Calculations on Nb₃Ni₄V [I4mm] with PBEsol yield a conventional cell volume of 216.4 Å³ and a number of atoms in the cell of 16. With r2SCAN, we obtain for B₄MoOs [Pmma] a conventional cell volume (12 atoms) of 109.9 Å³. Calculations on AgInTi [Cmcm] with r2SCAN yield a conventional cell volume of 224.6 Å³, a number of atoms in the cell of 12 and a volume per atom of 18.72 Å³. Calculations on B₄N₅Sc [R3m] with GFN1-xTB (tight binding) yield a conventional cell volume (hexagonal axes) of 203.1 Å³ and a number of atoms in the cell of 30. Calculations on Mg6Ir2Rh [P-3m1] with PBEsol yield a conventional cell volume (9 atoms) of 146.0 Å³ and a volume per atom of 16.22 Å³. Calculations on TaNbP4 [P1] with HSE06 yield a conventional cell volume (6 atoms) of 94.33 Å³. With r²SCAN+U, we obtain for F₂V [I4₁/amd] a conventional cell volume (Z = 4) of 160.9 Å³. With PET-OMAD-S (machine-learned potential), we obtain for La₅Sb₃ [P6₃/mcm] a conventional cell volume of 508.7 Å³ and a number of atoms in the cell of 16. With rev-vdW-DF2, we obtain for BiNiO2S [Pmm2] a conventional cell volume (5 atoms) of 68.66 Å³ and a volume per atom of 13.73 Å³. With optB86b-vdW, we obtain for ε-NTa [P-62m] a conventional cell volume (6 atoms) of 68.54 Å³. Calculations on In₂O₈TaV [Amm2] with PET-MAD-S 1.6 (machine-learned potential) yield a conventional cell volume (Z = 2) of 340.1 Å³. Calculations on SrCaTi2O6 [I-42m] with r2SCAN yield a conventional cell volume of 231.0 Å³ and a number of formula units Z of 2.